Within r2SCAN+rVV10, RbPaPo3 (space group P63/mmc) is found to have a ρλ figure of merit along the worst transport axis of 498 ×10⁻¹⁶ Ω m².
Bi1 Ge1 Te3 (space group R-3, no. 148) was studied in r2SCAN+D3(BJ) (remark: without LO-TO splitting), where its maximum zone-center phonon frequency (no LO-TO splitting) equals 292 cm^-1.
a (11-20)-oriented hexagonal close-packed tin surface (film thickness 11.8 Å) was studied in PBEsol, where its specific surface energy equals 0.49 J/m^2. As measured, Sn (I41/amd) has a mean surface energy of 0.68 J/m² (solid at melting point).
Within r2SCAN+SOC, Co1 Cu1 N1 Ni2 (space group P4/mmm, no. 123) is found to have a magnetic polarization J (spin only) of 0.52 T.
Within r2SCAN, Ca1 La1 N4 (space group P4/mmm, no. 123) is found to have a G of 37 GPa and a Young's modulus of 100 GPa.
Ag1 Mn1 O2 (space group Cmcm, no. 63) was studied in HSE06, where its highest Mn on-site moment magnitude within atom-centered spheres equals 3.34 μ_B.
Hf4TaC5 (space group R-3m) was studied in r2SCAN, where its mean atomic volume equals 12.2 Å³/atom.
Br1 Cs2 I3 Rb2 (space group Cm, no. 8) was studied in r2SCAN (remark: doubtful), where its hole effective mass (harmonic mean over directions) equals 1.362 mₑ.